With r²SCAN, we obtain for Hf2PdGa (space group Amm2, No. 38) an electric field gradient Vzz at Pd of 10.9 ×10²¹ V/m², an EFG asymmetry parameter η at the Pd site of 0.07, a magnitude of CQ(Pd) of 174 MHz, a maximum palladium nuclear quadrupole resonance (NQR) frequency of 52.3 MHz, an electric field gradient Vzz at Ga of 7.83 ×10²¹ V/m² and an EFG asymmetry parameter η at the Ga site of 0.03.

Calculations on CsAgHgTe2 (space group C2/m, No. 12) with r2SCAN+rVV10 yield an electric field gradient Vzz at Cs of 4.52 ×10²¹ V/m², an EFG asymmetry parameter η at the Cs site of 0.83, a magnitude of CQ(Cs) of 0.375 MHz, a maximum cesium nuclear quadrupole resonance (NQR) frequency of 0.074 MHz, an electric field gradient Vzz at Ag of 10.9 ×10²¹ V/m² and an EFG asymmetry parameter η at the Ag site of 0.06.